Simulation summary

[r²SCAN] eta-trimanganese dinitride(110) surface: surface energy = 1.0 J/m²
[HSE06] tetragonal MgPb3S2SeTe (I4mm), ε = +1.6% along [110], all other strain components zero: theoretical smallest direct gap = 1.291 eV, median energy of the optical transitions = 3.605 eV
[r2SCAN+rVV10 shifted to the HSE06 gap] NaAuBr4 (P21/c): refractive index at long wavelengths = 2.26, electronic permittivity = 5.11, refractive index at 589 nm = 2.67, birefringence at long wavelengths = 0.372, birefringence at 589 nm = 0.559, onset of direct absorption at 1 per μm = 2.24 eV
[r2SCAN+rVV10] monoclinic AgCuS6 (C2/m): elastic constant (C46) = 0.1 GPa
[EAM (force field)] TiTaNi (Fmmm): shear modulus (Hill average) = 41.59 GPa, Young's modulus (Hill average) = 114.1 GPa, Poisson's ratio (Hill average) = 0.371, longitudinal speed of sound in a polycrystal = 4.422 km/s, transverse speed of sound in a polycrystal = 2.001 km/s, elastic Debye temperature = 270.5 K
[r2SCAN+U] GaV2O4 (I41/amd): spin polarisation of a current along its best direction = 85 %, largest altermagnetic splitting = 0.88 eV, mean altermagnetic splitting = 0.095 eV
[r²SCAN] monoclinic TlLa(SeO3)2 (C2/c): nearest neighbours (Se–O) = 1.69 Å, nearest neighbours (La–O) = 2.48 Å, nearest neighbours (Tl–O) = 2.79 Å
[r²SCAN] monoclinic hafnium(IV) oxide, N–Nb complex (N_O–Nb_Hf) (remark: N_O–Nb_Hf(+6) may not be converged): transition level above valence band (+6/+5) = -0.31 eV